Ag₃Au in I4/mmm, #139 by DFT-r2SCAN => bare intraband plasma frequency ħω_p 8.50 eV, smallest principal Drude plasma energy ħω_p 8.44 eV, −Re(ε)/Im(ε) at a wavelength of 633 nm 8.3, solar absorptance at zero transmittance 11 %, T_lum (film thickness 10 nm) 60 %, width of the hyperbolic region 0.00 eV
CuSi₂P₃ in Cc, #9 by GW (G₀W₀@r2SCAN) => quasiparticle residue at the top of the valence band 0.75, CBM quasiparticle weight Z 0.78
AgP₂VS₆, Zn_P in a sheet, 1 in 4 by DFT-r2SCAN (remark: not the ground state) => net magnetic moment of the simulation cell (spin only) 2.998 μB, largest local magnetic moment (spin contribution) 1.668 μB
Mn₃Po₂Te in Pmmn, #59 by r2SCAN+rVV10 => G-modulus 13 GPa, Young modulus 32 GPa
AgPtO₂ in P2/m, #10, V_Ag, site 1c at 0 0 0.5 by r2SCAN with HSE06 band edges (remark: further charges may be stable) => (1-/0) defect level above the top of the valence band 0.29 eV, (1-/0) defect level below the bottom of the conduction band 1.37 eV
MgInAlTe₄ in I4̄, #82, Mg_In by r2SCAN+rVV10 with HSE06 band edges (remark: further charges may be stable) => zero-phonon transition energy for electron capture by the q = 0 defect 1.72 eV, Franck–Condon shift for electron capture at charge 0 0.45 eV, average phonon energy ⟨ħω⟩ for electron trapping at a defect of charge 0 20 meV, lower limit on the Huang–Rhys factor for electron capture by a center of charge 0 21.8, classical energy barrier to non-radiative electron capture by the defect in charge state 0 0.91 eV, vertical emission energy for radiative electron capture by the 0 state 1.28 eV
VNi₂Pt in I4̄m2, #119 by r2SCAN+SOC => magnetocrystalline anisotropy K 0.21 MJ/m³, magnetic anisotropy energy (MAE) 0.065 meV per magnetic atom
CuInTeS in Cc, #9, (010) surface plane, outermost layer InTe, subsurface S, from the bulk band edges by r2SCAN+rVV10 => surface electron affinity χ 4.47 eV
CsTh₂Ga₅ in R3̄m, #166 by r2SCAN+rVV10 => volume per atom 27.3 Å³ per atom
Mo3ReO12 in P1 by DFT-HSE06 => Heyd–Scuseria–Ernzerhof (HSE06) bulk modulus B 50 GPa, HSE06 shear modulus G 56 GPa, modulus of elasticity (HSE06) 123 GPa
InSiTe₃ in P3̄1m, #162, Cᵢ by the study of a defect (r2SCAN+rVV10, against HSE06's band edges) => defect formation energy at mid-gap under the most favorable growth conditions 3.92 eV, interstitial E_f at E_F = E_g/2 (elemental chemical potential) 3.70 eV
Hf₄Ru₃Ir in I4/mmm, #139 by DFT-r2SCAN => ρλ product along the least favorable axis 21.4 ×10⁻¹⁶ Ω m², current spin polarisation P 15 %
Na₂LaSbS₄ in Imma, #74 by DFT-r2SCAN => mean Bader effective charge Q_B of Na 0.87 e, mean Bader effective charge Q_B of La 1.90 e, mean Bader effective charge Q_B of Sb 1.29 e, mean Bader effective charge Q_B of S -1.23 e
LaAl₄ in I4/mmm, #139 by BEEF-vdW => density of states within about 0.4 eV of the Fermi energy 0.512 states/eV per atom
ScPdAuZn in F4̄3m, #216 by LAK => volume per atom 17.5 Å³ per atom
Cs4Pt2S2TeSe in Cm, at 4 GPa by DD-PBE0 => calculated direct gap E_g,dir 2.438 eV
ordered Sc₀.₂₅Al₀.₇₅N in Cm, #8, V_N, site 2a at 0.3 0 0.29, in the growth that favours it most by r2SCAN with HSE06 band edges (remark: further charges may be stable) => formation energy (charge +3, Fermi level at VBM) -4.47 eV, formation energy (charge +2, Fermi level at VBM) -2.99 eV, formation energy (charge +1, Fermi level at VBM) -1.06 eV, formation energy (charge 0, Fermi level at VBM) 2.87 eV, formation energy (charge -1, Fermi level at VBM) 7.25 eV, formation energy (charge -2, Fermi level at VBM) 12.22 eV
Sr4Pt in Cmce by r2SCAN+rVV10 => G-modulus 10 GPa, Young modulus 24 GPa
CoTi₃Se₆ in R3̄, #148 by DFT-r2SCAN => closest Co–Se contact distance 2.54 Å, closest Ti–Se contact distance 2.56 Å
Sc₂HfCu₄Ge₄ in Immm, #71 by DFT-r2SCAN => L* (CIELAB colour) 76, CIELAB a* -1, color parameter b* -1, CIELAB chroma C* 1
MgZrRh in Pnma, #62 by DFT-r2SCAN => mean imaginary dielectric constant ε₂ due to interband transitions at wavelengths of 800 to 2500 nm 47
Y2CuAgSe4 in Pm by DFT-HSE06 => calculated bandgap 2.25 eV
CsMg₄PAs₂ in P4/mmm, #123 by DD-RSH-CAM => calculated bandgap 2.19 eV
ZrTiMn₂Co₂ in C222₁, #20 by DFT-PBEsol => calculated bandgap 0.00 eV